Cs4Au2HBr [P2/m, #10] by r2SCAN+rVV10 → electron DOS effective mass 0.89 m0, NC (300 K) 2.1e+19 cm⁻³, gap to the next-higher conduction band 0.07 eV, mh* 1.2 m0, hole density-of-states effective mass 1.5 m0, 300 K effective density of valence-band states NV 4.4e+19 cm⁻³
Tl2Zr(AsO4)2 [P-3] by r²SCAN → energy separation between the two highest valence bands 0.00 eV
Ti3O3N2 [Cmcm, #63], neutral titanium vacancy defect (VTi), Wyckoff 4c, x = 0, y = 0.2, z = 0.25, titanium-rich by r²SCAN → total magnetic moment change ΔM 0.0 Bohr magnetons
NiSb2 [Pnnm] by r²SCAN → elastic modulus c11 132 GPa, elastic modulus c12 61.7 GPa, elastic modulus c13 88.8 GPa, elastic modulus c22 203 GPa, elastic modulus c23 41.9 GPa, elastic modulus c33 147 GPa
AlSn3Sb3 [P63/mmc, #194] by r2SCAN+rVV10 → cell volume per atom 29.3 Å³/atom
ordered Zr0.5Ti0.5O2 [C2, #5], +1.5% biaxial strain parallel to (001) by r²SCAN → cell volume per atom 13.1 Å³/atom
Cl as an interstitial at the interface of TiC(111) on 4H-SiC(000-1), 3.05×10¹⁴ per cm² by r²SCAN (remark: a lone dopant may differ; an idealized interface; this method failed its lab check on Si and Ge) → segregation energy E_seg referenced to 4H-SiC bulk (negative = favors interface) -4.32 eV, energy to transfer the dopant from the TiC interior to the interface 0.01 eV, impurity energy difference between bulk TiC and bulk 4H-SiC, E(TiC) − E(4H-SiC) -4.33 eV, change in n-type Schottky barrier height (doped − undoped) 0.30 eV
Sr2AgSi [P21/m, #11] by r²SCAN → R at λ = 450 nm 40 %, R at λ = 550 nm 46 %, R at λ = 633 nm 52 %, R at λ = 650 nm 53 %
Sr5Ge2N6 [C2/c, #15], germanium vacancy defect (VGe) by r2SCAN with HSE06 band edges → acceptor ionization energy (0/−) 2.00 eV, acceptor level (0/−) below Ec 0.50 eV
AlGaAs2(100) (P-4m2) [zincblende (110)] covered by Ge(110) (Fd-3m) by r2SCAN+rVV10 (remark: not checked against measurements) → valence band lineup (Ge measured from AlGaAs2) 0.91 eV, conduction band lineup (Ge measured from AlGaAs2) -0.10 eV
MgCoZn11 [P-1, #2], neutral zinc vacancy defect (VZn) (next to 1 Co, 1 Mg and 12 Zn), 26-atom supercell, referenced to the pure elements by PBEsol (remark: doubtful: a label or description may not fit the structure that was computed) → formation energy 0.63 eV
La2Cu6P5 [I4/mmm, #139] by r²SCAN → interband ε2 at 0.5 eV 76, interband ε2 at 0.75 eV 36, interband ε2 at 1 eV 25, interband ε2 at 1.25 eV 13, interband ε2 at 1.5 eV 10, interband ε2 at 2 eV 8.4
TeAsF [P3m1, #156] by r2SCAN+D3(BJ) → frequency of the lowest Γ-point optical mode (negative values denote imaginary frequencies) 26.18 1/cm
Ca2PdGa3 [Cm, #8] by Meep, on r2SCAN → wire-grid PER at 248 nm 19.1 dB, transmittance of the wire-grid polariser at a wavelength of 248 nm 43 %
BaErCuTe2Se [Cmcm, #63] by HSE06 (remark: 4f levels left out) → calculated band-gap energy 1.24 eV
Cs2ThI6 [Fm-3m] by r2SCAN+rVV10 shifted to the HSE06 gap → photon energy at which the direct absorption coefficient reaches 10 μm⁻¹ 4.18 eV, direct-transition absorption coefficient α(589 nm) 0.00 per μm, limiting efficiency of a 0.5-micrometre-thick solar cell based on the direct absorption spectrum 0.0 %